First-principles data

We ran r2SCAN+rVV10 on HgAu<sub>2</sub>Cl<sub>8</sub> in C2/c and found that its mean Bader basin volume (Hg) is 20.2 Å³, its mean Bader basin volume (Au) is 19.6 Å³ and its mean Bader basin volume (Cl) is 28.4 Å³.

When HoCoSn in Pnma is calculated with r2SCAN, the mean Bader basin volume (Ho) is 17.3 Å³, the mean Bader basin volume (Co) is 17.6 Å³ and the mean Bader basin volume (Sn) is 27.0 Å³.

When CaCoSi<sub>2</sub> in P2<sub>1</sub>/m is calculated with r2SCAN, the mean Bader basin volume (Ca) is 12.8 Å³, the mean Bader basin volume (Co) is 15.1 Å³ and the mean Bader basin volume (Si) is 18.9 Å³.

We ran r2SCAN on Sr2MgZn in P4/mmm and found that its mean Bader basin volume (Sr) is 23.8 Å³, its mean Bader basin volume (Mg) is 44.5 Å³ and its mean Bader basin volume (Zn) is 39.4 Å³.

We ran r2SCAN on LaNi<sub>2</sub>BiAs in P4/nmm and found that its mean Bader basin volume (La) is 21.9 Å³, its mean Bader basin volume (Ni) is 14.7 Å³, its mean Bader basin volume (Bi) is 26.9 Å³ and its mean Bader basin volume (As) is 19.8 Å³.

When NiAlSi in R-3m is calculated with r2SCAN, the mean Bader basin volume (Ni) is 19.4 Å³, the mean Bader basin volume (Al) is 6.1 Å³ and the mean Bader basin volume (Si) is 15.8 Å³.

We ran r2SCAN+rVV10 on Cs<sub>3</sub>Pb<sub>2</sub>I<sub>3</sub>Br<sub>4</sub> in Immm and found that its mean Bader basin volume (Cs) is 43.9 Å³, its mean Bader basin volume (Pb) is 24.6 Å³, its mean Bader basin volume (I) is 53.1 Å³ and its mean Bader basin volume (Br) is 46.2 Å³.

We ran r2SCAN+rVV10 on ClF in P21/c and found that its mean Bader basin volume (Cl) is 21.8 Å³ and its mean Bader basin volume (F) is 13.6 Å³.

We ran r2SCAN on Ba<sub>2</sub>SnIr<sub>3</sub>O<sub>12</sub> in C2 and found that its mean Bader basin volume (Ba) is 28.0 Å³, its mean Bader basin volume (Sn) is 10.2 Å³, its mean Bader basin volume (Ir) is 11.0 Å³ and its mean Bader basin volume (O) is 13.3 Å³.

When RbCe<sub>2</sub>Br<sub>8</sub> in P-1 is calculated with r2SCAN+U, the mean Bader basin volume (Rb) is 30.9 Å³, the mean Bader basin volume (Ce) is 19.5 Å³ and the mean Bader basin volume (Br) is 40.1 Å³.

We ran r2SCAN+U on BaCa<sub>2</sub>CoF<sub>8</sub> in P2/m and found that its mean Bader basin volume (Ba) is 22.4 Å³, its mean Bader basin volume (Ca) is 11.8 Å³, its mean Bader basin volume (Co) is 10.1 Å³ and its mean Bader basin volume (F) is 14.3 Å³.

We ran r2SCAN on Ti<sub>6</sub>Nb<sub>2</sub>Bi in P2<sub>1</sub>/m and found that its mean Bader basin volume (Ti) is 15.0 Å³, its mean Bader basin volume (Nb) is 22.9 Å³ and its mean Bader basin volume (Bi) is 29.4 Å³.